{"formula": "MgMoF6", "sg": "R-3", "xc": "r²SCAN+U", "ΔE_hull [meV/atom]": 0.0, "calculated density [g cm⁻³]": 3.67}
{"formula": "AcZn2VN4", "sg": "I-42m", "xc": "HSE06", "calculated E_g [eV]": 2.4}
{"formula": "Cd4Te3Se", "sg": "P-43m", "case": "Cd vacancy", "xc": "HSE06", "remark": "further charges may be stable", "transition level (0/2+) above E_v [eV]": 0.30, "transition level (0/2+) below E_c [eV]": 1.15, "transition level (2-/0) above E_v [eV]": 0.60, "transition level (2-/0) below E_c [eV]": 0.84}
{"formula": "HfBiTe", "sg": "R-3m", "case": "two-dimensional (2D) nanosheet, layer number N = 1", "xc": "optB88-vdW", "remark": "doubtful: it includes the strain energy of another functional's geometry", "ΔH_f [eV/atom]": -0.3}
{"formula": "Sc2MgGaC", "sg": "P4/mmm", "xc": "r²SCAN", "interband ε_2 at 3 eV": 15, "interband ε_2 at 5 eV": 7.4}
{"formula": "La3Pt2Ga4", "sg": "C2/m", "xc": "r²SCAN", "interband ε_2 at 0.5 eV": 71, "interband ε_2 at 0.75 eV": 51, "interband ε_2 at 1 eV": 36, "interband ε_2 at 1.25 eV": 26, "interband ε_2 at 1.5 eV": 25, "interband ε_2 at 2 eV": 16}
{"formula": "ScAgIn", "sg": "P-62m", "xc": "r²SCAN", "remark": "metallic, and in good metals electrons carry most of the heat", "K/G": 1.96, "longitudinal speed of sound [km/s]": 4.49, "transverse wave speed c_T [km/s]": 2.48, "mean sound velocity v_m [km/s]": 2.76, "T_Debye [K]": 300, "glass limit of κ_lat [W/(m K)]": 0.70}
{"formula": "GeP2Se6", "sg": "R3", "case": "hole carriers", "xc": "HSE06 with spin–orbit coupling", "maximum PF/τ at 300 K [×10¹⁰ W/(m K² s)]": 25, "maximum PF/τ at 600 K [×10¹⁰ W/(m K² s)]": 45, "maximum PF/τ at 900 K [×10¹⁰ W/(m K² s)]": 53}
{"formula": "Mg5Pd6P", "sg": "Cmmm", "xc": "r²SCAN", "remark": "metallic, and in good metals electrons carry most of the heat", "K/G": 4.23, "longitudinal speed of sound [km/s]": 4.47, "transverse wave speed c_T [km/s]": 1.90, "mean sound velocity v_m [km/s]": 2.14, "T_Debye [K]": 257, "glass limit of κ_lat [W/(m K)]": 0.74}
{"formula": "BiGaAl2S6", "sg": "C2/c", "xc": "r²SCAN+rVV10", "main component V_zz of the EFG tensor at Bi [×10²¹ V/m²]": 13.8, "quadrupole asymmetry parameter for bismuth": 0.48, "magnitude of C_Q(Bi) [MHz]": 141, "highest NQR transition frequency for Bi [MHz]": 23.0, "main component V_zz of the EFG tensor at Ga [×10²¹ V/m²]": -4.02, "quadrupole asymmetry parameter for gallium": 0.27}
{"formula": "Mn3TiO8", "sg": "P63mc", "xc": "r²SCAN+U", "saturation magnetisation μ_0M_s [T]": 0.84}
{"formula": "Sr3Ag2Zn2", "sg": "C2/m", "xc": "r²SCAN", "N(E_F) [per eV per atom]": 0.65}